First-principles data

Task: estimate the HSE06 result for Na2BaAgCd2P3 (C2221).
Answer: calculated bandgap 0.88 eV

Task: estimate the GW (G0W0 from r2SCAN) result for SiC (P42/mnm) (ε_[100] = -3%, uniaxial).
Answer: calculated bandgap 3.07 eV
Experiment gives unstrained SiC (4H, P63mc) a band gap of 3.27 eV (indirect).

Q: What does GW (G0W0 from HSE06) give for CsKTe (F-43m)?
A: The calculated bandgap is 3.44 eV.

Task: estimate the r2SCAN result for SrTiRhP2 (I-4m2).
Answer: calculated bandgap 0.00 eV

Task: estimate the HSE06 result for CaBi4Si3O13 (P63).
Answer: calculated bandgap 4.72 eV

Task: estimate the HSE06 result for AlBiSe (Cmc21).
Answer: calculated bandgap 0.00 eV

Task: estimate the HSE06 result for YbTe (Fm-3m).
Answer: calculated bandgap 0.95 eV
Experiment gives it a band gap of 2.0 eV.

Q: What does r2SCANh give for Li2ZnBr4 (I-4)?
A: The calculated bandgap is 5.24 eV.